First-principles data

Calculations on GaPd₂ [Pnma] with PET-MAD (a learned potential that was trained on r²SCAN), at its own relaxed structure and not DFT's yield a volume of the conventional unit cell of 174.8 Å³ and a number of formula units Z of 4.
Calculations on Cl₈LiNa₄V [Cmmm] with r²SCAN+U yield a volume of the unit cell of 670.6 Å³ and a number of formula units Z of 2.
With r2SCAN, we obtain for MnNaS₃Zr [Cmcm] a unit-cell volume of 491.5 Å³ and a number of atoms in the cell of 24.
Calculations on HfCo2Ga [Fm-3m] with HISS (remark: doubtful) yield a conventional cell volume (16 atoms) of 235.4 Å³.
With PET-MAD-S 1.6+D3(BJ) (machine-learned potential), we obtain for ordered W₀.₇₅Mo₀.₂₅S₂ [P6̄m2] a conventional cell volume of 215.2 Å³ and a number of atoms in the cell of 12.
Calculations on Ir₈RhTi₃ [P2/m] with HSE12s yield a cell volume of 167.5 Å³ and a number of formula units Z of 1.
Calculations on Ti3CN2 [P-3m1] with PBE yield a volume of the conventional unit cell of 58.64 Å³ and a number of atoms in the cell of 6.
With PBEsol, we obtain for Zr2SeS2 [C2/m] a volume of the conventional unit cell of 410.8 Å³, a number of atoms in the cell of 20 and a volume per atom of 20.54 Å³.